Computed values

Compound  Symmetry  Method  Cell volume V [Å³]  Number of formula units Z
tetragonal Dy<sub>2</sub>Ir<sub>2</sub>In  P4/mbm  r2SCAN  211.9  2